1. rhombohedral Zr5CN4 [R-3m]: DFT (PBEsol) K0 261 GPa
2. YScIn2N4 [Cm]: DFT (PBEsol) K0 180 GPa
3. orthorhombic AgSr2F6 [Cmce]: DFT (r2SCAN) K0 68 GPa
4. cotunnite HfO2 [Pnma]: DFT (r2SCAN) K0 251 GPa [measured: bulk modulus = 340 GPa (PbCl2 type)]
5. rhombohedral In3Au6Cu [R-3]: DFT (r2SCAN) K0 100 GPa
6. trigonal W2InScO8 [P-3m1]: r2SCAN+U K0 38 GPa
7. tetragonal AuCuSrGe2 [I-4m2]: DFT (r2SCAN) K0 80 GPa
8. cubic Ga16Ni7Hf6 [Fm-3m]: DFT (r2SCAN) K0 144 GPa